DFT results

Task: estimate the r2SCAN result for PbBrCl (R-3m).
Answer: conventional cell volume (hexagonal axes) 561.8 Å³ and number of atoms in the cell 18

Q: What does r2SCAN give for K3NpV2S6 (C2/m)?
A: The cell volume is 545.3 Å³ and the number of atoms in the cell is 24.

Q: What does r2SCAN give for KLiU2S4 (Cmcm)?
A: The unit-cell volume is 789.4 Å³ and the number of atoms in the cell is 32.

Q: What does PBEsol give for CsIn2NbTe4 (I-42m)?
A: The cell volume V (Z = 2) is 588.2 Å³.